Calculated properties

1. La4Ag2In5 (P2/m): r2SCAN volume 28 Å³ per atom
2. Ba2FeInO6 (P4/mmm): r2SCAN+U site moments (Fe) 3.24 μB
3. SrLaAuZn (F$\bar{4}$3m): r2SCAN plasma frequency 4.23 eV, rms Fermi velocity 5.29 ×10⁵ m/s, resistivity times mean free path 15.5 ×10⁻¹⁶ Ω m²
4. Ca8Zn2Ga (Cm): r2SCAN site moments (Zn) 0.13 μB, site moments (Ga) 0.12 μB
5. (10$\bar{1}$0) MgGa$_{2}$ surface (P6$_{3}$/mmc), half a layer of Mg termination above Ga: r2SCAN work function 3.9 eV
6. K3Pa3PuTe8 (R-3m): r2SCAN+rVV10 states at Fermi level with spin-orbit coupling 0.84 per eV per atom
7. Li$_{4}$Ni$_{3}$Ti$_{3}$Nb$_{2}$O$_{16}$ (Cm): r2SCAN+U net magnetic moment 0.0 μB per atom
8. Sn$_{2}$TiO$_{4}$ (P4$_{2}$/mbc), [110] axis strained uniaxially by +1.5%: r2SCAN volume 16 Å³ per atom
9. Sr$_{3}$Ga$_{2}$O$_{6}$ (I4/mmm): AMSET without the carriers' screening of phonons (r2SCAN's bands fitted to HSE06's, with spin-orbit coupling) share of polar phonons in the pure crystal's scattering of electrons at 900 K 99 %, ratio of the best axis's peak power factor with electrons at 900 K by AMSET to the worst axis's at that doping 138.8, peak power factor with electrons at 900 K by AMSET along the best axis 3.0 μW/(cm K²), conductivity with 10¹⁹ electrons per cm³ at 900 K by AMSET 9 S/cm, mobility with 10¹⁹ electrons per cm³ at 900 K by AMSET 6 cm²/(V s)
10. Rb(O2)2 (Cmce): r2SCAN states at the Fermi level 0.39 per eV per atom
11. CaRu2O4 (Pnma): r2SCAN shear modulus 73 GPa, Young's modulus 195 GPa
12. Co$_{4}$PtNi (Pmm2): SevenNet-0 (machine-learned potential) lowest optical phonon at the zone centre (negative if imaginary) 67.62 cm⁻¹
13. beta-MoSi$_{2}$ (P6$_{2}$22), [0001] axis strained uniaxially by +3%: PBEsol energy relative to the unstrained cell 12.76 meV/atom, uniaxial stress, positive in tension 10.02 GPa
14. Na(CH4ON2)Cl·H2O (C2), electrons: HSE06 + SOC Seebeck coefficient at 900 K (doping 1e+18 per cm³) -565 μV/K, Seebeck coefficient at 900 K (doping 1e+19 per cm³) -368 μV/K, Seebeck coefficient at 900 K (doping 1e+20 per cm³) -181 μV/K
15. rutile HfO$_{2}$, temperature: 300, grain: 20: r2SCAN lattice thermal conductivity in its best direction at 300 K by the Boltzmann equation in r2SCAN 34.47 W/(m K), mean lattice thermal conductivity with one isotope of each element at 300 K by the Boltzmann equation in r2SCAN 26.54 W/(m K), share of the heat-carrying phonons' scattering that is by four-phonon collisions at 300 K by the Boltzmann equation in r2SCAN 5.3 %, free path beyond which half of the heat is carried at 300 K by the Boltzmann equation in r2SCAN 54.3 nm, lattice thermal conductivity along a at 300 K by the Boltzmann equation in r2SCAN 22.34 W/(m K), lattice thermal conductivity along b at 300 K by the Boltzmann equation in r2SCAN 22.34 W/(m K) [expt.: HfO2 (phase not stated): thermal conductivity = 1.14 W/(m K) (298 to 698 K)]
16. AgNiF$_{5}$ (C2/c): r2SCAN+U elastic constant (C46) -5.6 GPa
17. CuNb (Pm$\bar{3}$m): PBEsol volume 15 Å³ per atom
18. Sc$_{3}$NiAl$_{2}$C (Fd$\bar{3}$m): r2SCAN (remark: metallic, and in good metals electrons carry most of the heat) bulk over shear modulus 1.39, longitudinal sound speed 7.81 km/s, transverse sound speed 4.73 km/s, mean sound speed 5.23 km/s, Debye temperature 621 K, minimum lattice thermal conductivity 1.5 W/(m K)
19. PbTiO$_{3}$(100) (P4mm)/BaWO$_{4}$(001) (I4$_{1}$/a): r2SCAN+rVV10 work of separation 1.16 J/m², shortest distance across 2.17 Å, interface dipole 0.57 eV
20. BaAu$_{2}$SiTe$_{3}$Se (P1): HSE06 lattice constant a 7.029 Å, lattice constant b 7.111 Å, lattice constant c 6.990 Å, density 6.467 g/cm³, mean distance to the nearest neighbour 2.578 Å, shortest distance from Te to its first shell of neighbours 2.525 Å
21. SiTe$_{2}$(0001) (P$\bar{3}$m1)/MgBr$_{2}$(0001) (P$\bar{3}$m1): r2SCAN+rVV10 shortest distance across 4.10 Å, interface dipole 0.113 eV
22. Sc3MnGa3 (C2/m): r2SCAN shear modulus 53.1 GPa, Young's modulus 131 GPa, Poisson ratio 0.24, density 4.95 g/cm³, hydrostatic bulk modulus 83.2 GPa, universal anisotropy index 0.25
23. SrNiGe$_{2}$Si (I4mm): r2SCAN mean interband ε2 from 800 to 2500 nm 30
24. μ-Nb6Co7 (R-3m), at 300 K: r2SCAN (remark: metallic, and in good metals electrons carry most of the heat; the lattice part leaves out scattering by electrons, so may be too high) lattice thermal conductivity (a) 12 W/(m K), lattice thermal conductivity (b) 12 W/(m K), lattice thermal conductivity (c) 9.2 W/(m K)